Within HSE06, a N-for-O substitution complexed with a S-for-O substitution in quartz (SiO<sub>2</sub>) in P3<sub>2</sub>21, No. 154 is found to have a transition level above valence band (+1/0) of 3.15 eV, a transition level below conduction band (+1/0) of 4.63 eV, a transition level above valence band (0/-1) of 3.72 eV and a transition level below conduction band (0/-1) of 4.06 eV. Within r²SCAN with HSE06 band edges, interstitial H in LiCuO in I4/mmm is found to have a transition level above valence band (+1/0) of 0.63 eV, a transition level below conduction band (+1/0) of 1.67 eV, a transition level above valence band (0/-1) of 1.61 eV and a transition level below conduction band (0/-1) of 0.69 eV. N vacancy in Ti3O3N2 in Cm (site 2a at 0.82 0 0.06) was studied in HSE06, where its transition level above valence band (+3/+2) equals 2.86 eV and its transition level below conduction band (+3/+2) equals 0.12 eV. Within r²SCAN with HSE06 band edges, Ca vacancy in Ca3ZrSi2O9 in P21/c (site 4e at 0.36 0.08 0.39) is found to have a transition level above valence band (+4/+3) of 0.04 eV, a transition level below conduction band (+4/+3) of 6.29 eV, a transition level above valence band (+3/+2) of 0.07 eV, a transition level below conduction band (+3/+2) of 6.26 eV, a transition level above valence band (+2/+1) of 1.03 eV and a transition level below conduction band (+2/+1) of 5.30 eV. A N-for-O substitution in CaBr<sub>2</sub>·6H<sub>2</sub>O in P321, No. 150 (Wyckoff 3e, x = 0.3, y = 0, z = 0) was studied in r²SCAN+rVV10 with HSE06 band edges, where its transition level above valence band (+1/0) equals 1.34 eV, its transition level below conduction band (+1/0) equals 4.03 eV, its transition level above valence band (0/-1) equals 1.57 eV and its transition level below conduction band (0/-1) equals 3.80 eV. Within r²SCAN with HSE06 band edges, a F-for-Se substitution in GaPSeS<sub>3</sub> in P1, No. 1 is found to have a transition level above valence band (+1/-1) of 1.57 eV and a transition level below conduction band (+1/-1) of 1.57 eV. Al on Zn's site in ZnSiSb2 in I-42d was studied in r²SCAN+rVV10 with HSE06 band edges, where its transition level above valence band (+1/0) equals 1.16 eV and its transition level below conduction band (+1/0) equals 0.01 eV. Within HSE06, a Ti-for-Zr substitution in ZrO<sub>2</sub> in Pca2<sub>1</sub>, No. 29 is found to have a transition level above valence band (+2/0) of 1.02 eV, a transition level below conduction band (+2/0) of 4.48 eV, a transition level above valence band (0/-1) of 3.66 eV, a transition level below conduction band (0/-1) of 1.84 eV, a transition level above valence band (-1/-2) of 4.92 eV and a transition level below conduction band (-1/-2) of 0.58 eV.